First-principles data

With HSE06, we obtain for NaAlSiS<sub>4</sub> in Cmcm a calculated direct gap E<sub>g</sub>^dir of 3.47 eV and a calculated band gap including spin-orbit coupling of 3.45 eV.

With r2SCAN+rVV10, we obtain for InAlSe<sub>3</sub> in Cmc2<sub>1</sub> a vibrational Helmholtz free energy at 50 K of 30 meV/atom, a vibrational Helmholtz free energy at 100 K of 25 meV/atom, a vibrational Helmholtz free energy at 200 K of 4 meV/atom, a vibrational Helmholtz free energy at 298 K of -28 meV/atom, a vibrational Helmholtz free energy at 600 K of -170 meV/atom and a vibrational Helmholtz free energy at 1000 K of -417 meV/atom.

With r2SCAN, we obtain for NaLiSiF<sub>6</sub> in P312 (temperature: 300 K) a frequency ω at which the normalized cumulative κ<sub>L</sub> of 100 nm grains reaches 50% of 75 1/cm and a frequency ω at which the normalized cumulative κ<sub>L</sub> of 100 nm grains reaches 90% of 184 1/cm.

Calculations on La<sub>2</sub>Pd<sub>6</sub>Ga in R-3m with r2SCAN yield a ρλ product along the least favorable axis of 25.5 ×10⁻¹⁶ Ω m².

With r2SCAN+rVV10 with HSE06 band edges, we obtain for a Pt (100) [Fm-3m] contact on NaRhO<sub>2</sub> (10-14) [R-3m] (remark: this method failed a lab check: a barrier's change between two metals on one substrate) a Schottky barrier height for electrons of 2.08 eV and a Schottky barrier height for holes of 1.16 eV.

With HSE06, we obtain for Mg3(BO3)2 in Pnnm a calculated electronic band gap of 7.27 eV.

With r2SCAN+rVV10, we obtain for Ba<sub>3</sub>SnCl<sub>8</sub> in I4/mmm an energy above hull (E<sub>hull</sub>) of 38 meV/atom, a cohesive energy per atom of 4.26 eV per atom, a crystal density of 3.65 g/cm³ and a ΔH<sub>f</sub> (incl. SOC) of -2.536 eV per atom.

With HSE06 + spin-orbit coupling, we obtain for electron carriers in Ba<sub>3</sub>(AsO<sub>4</sub>)<sub>2</sub> in R-3m a thermoelectric power (TEP) at 900 K with doping of 1e+18 per cubic centimetre of -522 μV K⁻¹, a thermoelectric power (TEP) at 900 K with doping of 1e+19 per cubic centimetre of -325 μV K⁻¹ and a thermoelectric power (TEP) at 900 K with doping of 1e+20 per cubic centimetre of -146 μV K⁻¹.

Calculations on Ga<sub>4</sub>SnSb<sub>2</sub>Te in I-42m with r2SCAN+rVV10 yield a m<sub>e</sub>* in the ab plane of 0.036 m0 and an electron effective mass along the c axis of 0.036 m0.

Calculations on ordered BaTe<sub>0.25</sub>Se<sub>0.25</sub>S<sub>0.5</sub> in P2/m (temperature: 300 K) with r2SCAN+rVV10 yield a phonon thermal conductivity of 3.3 W/(m·K), a lattice thermal conductivity κ<sub>pure</sub> of isotopically pure material of 3.3 W/(m·K), a phonon thermal conductivity for a grain size of 100 nm of 2.1 W/(m·K), a lattice thermal diffusivity α<sub>L</sub> of 2.9 mm²/s, a volumetric heat capacity at constant volume of 1.12 MJ/(m³ K) and an anharmonic phonon line width in % of frequency (heat-capacity-weighted average) of 2.0.

Calculations on La<sub>5</sub>Pt<sub>3</sub>Cu<sub>2</sub>Al<sub>15</sub> in I4mm with r2SCAN yield a calculated electronic band gap of 0.00 eV.

With r2SCAN+rVV10, we obtain for Pt(001) on Nb2O5(110) (B-type pentoxide structure) an equilibrium interface separation d<sub>eq</sub> of 2.10 Å.

With PBEsol, we obtain for CaFe2HfO6 in R3 (remark: not the ground state; doubtful) a mean atomic volume of 10.7 Å3/atom.

Calculations on PdF4 in Fdd2 with PBEsol+DMFT yield a highest long-lived on-site d-electron moment in the paramagnetic (PM) phase of 0.020 μ_B and a highest instantaneous on-site magnetic moment of the d electrons of 1.037 μ_B.

With r2SCAN, we obtain for a-AlHfLaZrON (18.5 at.% Al, 11.8 at.% Hf, 9.3 at.% La, 2.5 at.% Zr, 33 at.% O and 24.9 at.% N) (remark: a learned potential made the glass) a static relative permittivity of 18.038.

With r2SCAN, we obtain for MgTiAl<sub>2</sub> in P4/mmm an abs. cross section per particle volume (small sphere in water, 400–700 nm) of 13 μm²/μm³ and an abs. cross section per particle volume (small sphere in water, 700–1350 nm) of 5.4 μm²/μm³.

With HSE06, we obtain for Ag2ZnSnTe4 in I-42m a calculated direct gap E<sub>g</sub>^dir of 0.42 eV, a calculated band gap including spin-orbit coupling of 0.17 eV and a calculated minimum direct band gap with spin-orbit coupling of 0.17 eV.

Calculations on Ba3OS2 in P-3m1 with r2SCAN+rVV10 yield an energy above hull (E<sub>hull</sub>) of 77 meV/atom, a cohesive energy per atom of 5.11 eV per atom and a crystal density of 4.83 g/cm³.

With r2SCAN, we obtain for La<sub>3</sub>Ti<sub>2</sub>O<sub>4</sub>N<sub>3</sub> in Immm a ΔE<sub>f</sub> of -2.77 eV per atom.

Calculations on Li<sub>4</sub>Mg<sub>2</sub>HgTl in P-4m2 with r2SCAN yield a mean atomic volume of 18.9 Å3/atom.

With r2SCAN, we obtain for WCoP<sub>2</sub> in P6<sub>3</sub>/mmc a real dielectric function ε<sub>1</sub>(633 nm) of 6.4 and an absorptive part ε<sub>2</sub> of the complex permittivity for 633 nm light of 20.

With r2SCAN+D3(BJ), we obtain for ordered Cd<sub>0.5</sub>Zn<sub>0.5</sub>S<sub>0.25</sub>Se<sub>0.75</sub> in P3m1 (remark: without LO-TO splitting) a maximum zone-center phonon frequency (no LO-TO splitting) of 318 1/cm.

Calculations on SiTe in Cmc2<sub>1</sub> with r2SCAN+rVV10 shifted to the HSE06 gap yield a calculated offset of the absorption onset above the band gap of 0.45 eV, a direct absorption onset at α = 10 μm⁻¹ of 1.75 eV and an ideal PCE at 0.5 μm absorber thickness (direct transitions only) of 23.1 %.

Calculations on the point defect Bi<sub>Si</sub> in a-SiO<sub>2</sub> with HSE06 (remark: this method failed its lab check; a learned potential made the glass; HSE06 spreads holes too much in silica) yield a standard deviation of the (+1/0) trap level above E<sub>V</sub> among sites of 0.42 eV and a standard deviation of the (0/-1) trap level above E<sub>V</sub> among sites of 0.08 eV.

With r2SCAN+rVV10 and r2SCAN, we obtain for Ag2HgGeTe2S2 in C2 (remark: signs depend on the cell's orientation) a piezoelectric charge coefficient d14 of 8.4 pC/N, a piezoelectric charge coefficient d16 of -17.6 pC/N, a piezoelectric charge coefficient d21 of -3.1 pC/N, a piezoelectric charge coefficient d22 of -2.3 pC/N, a piezoelectric charge coefficient d23 of 5.4 pC/N and a piezoelectric charge coefficient d25 of 13.1 pC/N.

Calculations on cubic NbWMn2 in Pm-3m, #221 with LDA yield a density of electronic states g(E) within roughly 0.4 eV on either side of the Fermi level of 1.371 states/eV per atom.

With HSE06 + spin-orbit coupling, we obtain for IrSbS<sub>4</sub> in C2/m a Seebeck coefficient S of the undoped material in its most conductive direction at 900 K of 76 μV K⁻¹, a Seebeck coefficient S of the undoped material at 900 K along the axis of second-highest conductivity of -45 μV K⁻¹ and a zero-doping Seebeck coefficient at 900 K in the third most conductive principal direction of 232 μV K⁻¹.

With r2SCAN+U, we obtain for NiSbAsO<sub>6</sub> in P-31c a first-neighbor distance r(As–O) of 1.84 Å, a first-neighbor distance r(Sb–O) of 1.98 Å and a first-neighbor distance r(Ni–O) of 2.13 Å.

Calculations on Sr<sub>2</sub>Al<sub>6</sub>O<sub>11</sub> in Pnnm with r2SCAN yield an energy above hull (E<sub>hull</sub>) of 0.0 meV/atom, a cohesive energy per atom of 6.30 eV per atom and a crystal density of 3.79 g/cm³.

With r2SCAN shifted to the HSE06 gap, we obtain for Ca<sub>3</sub>Pm<sub>2</sub>UN<sub>6</sub> in C2/m a long-wavelength refractive index of 2.57, a high-frequency dielectric constant of 6.60, a refractive index n (λ = 589 nm) of 2.80, a birefringence Δn at long wavelengths of 0.131, a Δn at 589 nm of 0.180 and a direct absorption onset at α = 1 μm⁻¹ of 2.59 eV.

With r2SCAN+rVV10, we obtain for Ba<sub>3</sub>Bi<sub>2</sub>O<sub>6</sub> in I4/mmm a G-modulus of 33 GPa and a Young's modulus of 88 GPa.

With r2SCAN, we obtain for SrAu<sub>2</sub>InAl in I-4m2 an electron occupation of the 3p subshell per aluminum atom of 2.4 and a mean energy of the filled aluminum 3p states measured from the Fermi level of -3.15 eV.